{"formula": "SrPtSn3", "sg": "I4mm", "xc": "DFT-r2SCAN", "atomic volume [Å³/atom]": 26}